Calculated properties

crystal	symmetry	system	functional	remark	result
CuBeCr4S8	F-43m	-	r²SCAN	-	net moment 0.79 μB/atom
rutile SnO2	P42/mnm, tetragonal	Va_Sn-Ta_Sn associate	r²SCAN	Ta_Sn–v_Sn can rearrange into a lower defect	metastable transition level above valence band (-1/-2) 0.85 eV
Sr2IrPdGa4	Amm2, orthorhombic	iridium-193 Mössbauer spectra	r²SCAN	-	isomer shift against Ir metal (Ir) 0.62 mm/s
La2Co2Zn3	C2/m, monoclinic	-	r²SCAN	-	states at the Fermi level 0.57 per eV per atom
Heusler Co2NbAl	-	(211) surface plane	r²SCAN	-	surface energy 2.95 J/m2
Cs2LiRuH6	P-3m1, trigonal	-	r²SCAN	-	energy of formation -0.30 eV/atom
La3CoSn7	Amm2, orthorhombic	-	r²SCAN	-	width of hyperbolic range 0.00 eV; mean interband ε2 from 800 to 2500 nm 39
Rb2ScSbS4	P2/m, monoclinic	-	GGA-PBEsol	-	bulk modulus 48 GPa
cubic SrZrO3	Pm-3m, cubic	-	r²SCAN shifted to the HSE06 gap	-	refractive index at long wavelengths 1.97; electronic permittivity 3.87; refractive index at 589 nm 2.00; Abbe number 38; onset of direct absorption at 1 per μm 5.30 eV; calculated onset above band gap 0.43 eV
GaSiO2N	C2/m	temperature: 300, bands: hse06, carriers: electrons, doping: 19	perturbation theory (r²SCAN)	-	electronic permittivity, as AMSET was given it 4.0
TeSe2	C2/m, monoclinic	2D sheet, 3 ML	r²SCAN+D3(BJ)	-	calculated band gap 0.88 eV
Ni3Sb	P63/mmc, hexagonal	at 5 gigapascals	HSE	-	calculated band gap 0.00 eV
C22H20CuN4O6	P-1	-	r²SCAN+rVV10	-	other spins edge below the valence band top 0.71 eV; other spins edge above the conduction band bottom 0.02 eV
Ca2FeSbO6	I4/m, tetragonal	-	r²SCAN+U	-	field gradient Vzz (Ca) -3.97 ×10²¹ V/m²; field gradient's asymmetry (Ca) 0.00; quadrupole coupling size (Ca) 3.92 MHz; highest NQR line (Ca) 0.840 MHz; field gradient Vzz (Fe) 0.22 ×10²¹ V/m²; field gradient's asymmetry (Fe) 0.00
Cs2AgF3	C2/c, monoclinic	-	r²SCAN shifted to the HSE06 gap	-	refractive index at long wavelengths 1.57; electronic permittivity 2.45; refractive index at 589 nm 1.58; birefringence at long wavelengths 0.006; birefringence at 589 nm 0.007; Abbe number 53
Rb6Ba4Cu12Se13	Im-3, cubic	-	r²SCAN+rVV10	-	energy of formation -1.00 eV/atom
Mg3VO4	Cmmm, orthorhombic	-	r²SCAN+U	-	elastic constant (C44) 126 GPa; elastic constant (C55) 131 GPa; elastic constant (C66) 126 GPa
AlN	F-43m, cubic	-	a search for surface states (r²SCAN)	-	calculated reach of empty surface states into the gap 0.06 eV; calculated reach of filled surface states into the gap 0.55 eV; calculated part of the gap that surface states fill 0.61 eV
CrSi2	Fddd, orthorhombic	for T = 600 K	r²SCAN	-	cubic forces at classical thermal displacements percent of harmonic 16; four phonon percent of heat carrying phonons scattering 11; tunnelling percent of conductivity 4
thiospinel MgCr2S4	-	for T = 600 K	r²SCAN	-	frequency below which heat is carried in 100 nm grains (50%) 86 cm-1; frequency below which heat is carried in 100 nm grains (90%) 224 cm-1
film of crystalline Re3Ni on a-Al2O3, interfacial oxygen 2 nm⁻²	-	-	r²SCAN	a learned potential made the glass; this method failed its lab check	effective work function 4.737 eV
MgCuZn11	C2/m	-	r²SCAN	-	elastic constant (C46) -2.0 GPa
Rb3Co2H9	P63/mmc, hexagonal	-	HSE	-	calculated least direct gap 3.96 eV; calculated band gap with spin-orbit coupling 3.94 eV
Ag5CuF6	P-1, triclinic	-	r²SCAN	-	resistivity times mean free path along worst axis 45.6 ×10⁻¹⁶ Ω m²; spin polarisation of current 15 %
Sc4AsTe3	Cmmm, orthorhombic	-	r²SCAN	-	resistivity times mean free path along worst axis 31.7 ×10⁻¹⁶ Ω m²
Y2Cu3AlGe4	P-4m2, tetragonal	-	r²SCAN	-	plasma frequency 2.78 eV; rms Fermi velocity 6.78 ×10⁵ m/s; resistivity times mean free path 50.4 ×10⁻¹⁶ Ω m²; lowest plasma frequency 1.45 eV; highest plasma frequency 3.25 eV; resistivity times mean free path along best axis 39.7 ×10⁻¹⁶ Ω m²
Ni2RhS4	Imma, orthorhombic	-	r²SCAN	metallic, and in good metals electrons carry most of the heat	bulk over shear modulus 1.99; longitudinal sound speed 5.47 km/s; transverse sound speed 3.00 km/s; mean sound speed 3.34 km/s; Debye temperature 399 K; minimum lattice thermal conductivity 1.0 W/(m K)
La8PtGe5	I-4, tetragonal	-	r²SCAN	-	work of adhesion to Mg(0001) by r2SCAN 1.21 J/m²; wetting ratio with Mg(0001) by r2SCAN 0.992
V4GaSiC2	P-6m2	-	GGA-PBEsol	-	density of states within about 0.2 eV of the Fermi level 0.491 states/eV per atom; shear modulus (Hill average) 134.7 GPa; Young's modulus (Hill average) 331.6 GPa; elastic constant C11 353.6 GPa; elastic constant C12 97.38 GPa; elastic constant C13 152.0 GPa
MgCdZn2S4	Cm, monoclinic	+0.8% equibiaxial strain in (001)	GGA-PBEsol	without LO-TO splitting	top optical phonon 346 cm-1
RaTl2Po2	R-3m	-	r²SCAN shifted to the HSE06 gap + SOC	-	calculated onset above band gap 0.11 eV; onset of direct absorption at 10 per μm 1.51 eV; direct absorption at 589 nm 36 per μm; efficiency of an ideal solar cell 0.5 μm thick by direct absorption 29.4 %
CdMn(CO3)2	R-3	-	r²SCAN+U	-	energy of formation -1.73 eV/atom